First-principles data

Compound & Symmetry & Method & Result \\
\hline
ordered In₀.₂Ga₀.₄Al₀.₄P & No. 119 & PET-OMat-S (machine-learned potential) & unit cell volume 438.1 Å³; number of atoms in the cell 20 \\
tungsten diboride (WB₂) & No. 59 & DFT-LDA & cell volume V 55.39 Å³; number of atoms in the cell 6; volume per atom 9.232 Å³ \\
ordered Hf₀.₅Ti₀.₅O₂ & No. 12 & GGA-PBE & cell volume V 311.4 Å³; number of atoms in the cell 24 \\
LaGaGeO₅ & No. 2 & r2SCAN meta-GGA & conventional cell volume 199.7 Å³; number of atoms in the cell 16 \\